Computed values

triclinic barium cadmium pyrophosphate (BaCdP2O7) [P-1] was studied in r2SCAN meta-GGA, where its bulk over shear modulus equals 2.49, its longitudinal sound speed equals 4.89 km/s, its transverse sound speed equals 2.50 km/s, its mean sound speed equals 2.80 km/s, its Debye temperature equals 350 K and its minimum lattice thermal conductivity equals 0.97 W/(m K).

Within r2SCAN meta-GGA, monoclinic Ag-Zn-Al compound Ag2Zn2Al3 [P21/c] is found to have a field gradient Vzz (Ag) of 3.85 ×10²¹ V/m², a field gradient's asymmetry (Ag) of 0.36, a field gradient Vzz (Zn) of 1.61 ×10²¹ V/m², a field gradient's asymmetry (Zn) of 0.82, a quadrupole coupling size (Zn) of 4.75 MHz and a highest NQR line (Zn) of 1.29 MHz.

Within r2SCAN meta-GGA, tetragonal Ni-Pd-Pt compound Ni2Pd9Pt [P4/mmm] is found to have a density of 12.2 g/cm³.

Within r2SCAN+U, Rb2InMoF6 [Fm-3m] is found to have a mean Bader charge (Rb) of 0.91 e, a mean Bader charge (In) of 1.00 e, a mean Bader charge (Mo) of 2.12 e and a mean Bader charge (F) of -0.82 e.